* cubic samarium nitride (SmN) (space group Fm-3m), conduction electrons: r²SCAN+SOC (remark: The undoped crystal's own electrons and holes change the coefficient by 10 μV/K or more up to 10¹⁸ per cm³ at 300 K, up to 10¹⁹ at 600 K and up to 10²⁰ at 900 K, and the second set's often at heavier doping and lower temperature too. Those values hang on the gap, and on giving electrons and holes the same relaxation time. r2SCAN usually makes a gap too narrow. In the DFT code and without spin-orbit coupling, HSE06 gives these bands a gap of 0.65 eV) maximum PF/τ at 300 K 7.7 ×10¹⁰ W/(m K² s), maximum PF/τ at 600 K 20 ×10¹⁰ W/(m K² s), maximum PF/τ at 900 K 36 ×10¹⁰ W/(m K² s)
* tetragonal lead fluoroiodide (PbIF) (space group P4/nmm), hole transport: HSE06+SOC (S²σ/τ)_max at T = 300 K subject to abs(S) ≥ 100 μV/K 12 ×10¹⁰ W/(m K² s)
* Ga4As3P (space group P-43m), electrons: HSE06+SOC maximum PF/τ at 300 K 20 ×10¹⁰ W/(m K² s), maximum PF/τ at 600 K 61 ×10¹⁰ W/(m K² s), maximum PF/τ at 900 K 120 ×10¹⁰ W/(m K² s)
* trigonal calcium bismuth selenide (Ca<sub>2</sub>Bi<sub>2</sub>Se<sub>5</sub>) (space group P-3m1), conduction electrons: HSE06+SOC (S²σ/τ)_max at T = 600 K subject to abs(S) ≥ 100 μV/K 5.7 ×10¹⁰ W/(m K² s)
* Ag2GaAlSe4 (space group I-4), electrons: r²SCAN+SOC maximum PF/τ at 300 K 1.5 ×10¹⁰ W/(m K² s), maximum PF/τ at 600 K 4.0 ×10¹⁰ W/(m K² s), maximum PF/τ at 900 K 7.2 ×10¹⁰ W/(m K² s)
* perovskite cesium cadmium fluoride, hole transport: r²SCAN+SOC maximum PF/τ at 300 K 34 ×10¹⁰ W/(m K² s), maximum PF/τ at 600 K 62 ×10¹⁰ W/(m K² s), maximum PF/τ at 900 K 84 ×10¹⁰ W/(m K² s)
* tetragonal ordered Mg<sub>0.5</sub>Zn<sub>0.5</sub>Te (space group P-4m2), conduction electrons: r²SCAN+SOC (S²σ/τ)_max at T = 300 K subject to abs(S) ≥ 100 μV/K 1.7 ×10¹⁰ W/(m K² s), (S²σ/τ)_max at T = 600 K subject to abs(S) ≥ 100 μV/K 14 ×10¹⁰ W/(m K² s), (S²σ/τ)_max at T = 900 K subject to abs(S) ≥ 100 μV/K 34 ×10¹⁰ W/(m K² s)
* Na5Zr2F13 (space group C2/m), holes: HSE06+SOC (remark: The holes are so heavy that they may hop rather than move in bands, which the calculation assumes) maximum PF/τ at 300 K 16 ×10¹⁰ W/(m K² s), maximum PF/τ at 600 K 18 ×10¹⁰ W/(m K² s), maximum PF/τ at 900 K 18 ×10¹⁰ W/(m K² s)